r2SCAN meta-GGA gives BiSrBa₂O₆ [P2₁/c] a root-mean-square displacement of bismuth atoms along a at 298 K of 0.077 Å, an rms vibrational amplitude of Bi in the b direction at 298 K of 0.074 Å, an rms thermal displacement of Bi atoms parallel to c at 298 K of 0.075 Å, a root-mean-square displacement of oxygen atoms along a at 298 K of 0.121 Å, an rms vibrational amplitude of O in the b direction at 298 K of 0.126 Å and an rms thermal displacement of O atoms parallel to c at 298 K of 0.124 Å.

r2SCAN+rVV10 gives C₁₇H₁₆O₃ [P-1] a convex hull distance ΔE_hull of 216 meV per atom, a crystal binding energy relative to isolated atoms of 5.06 eV atom⁻¹ and a calculated density of 1.36 g/cm3.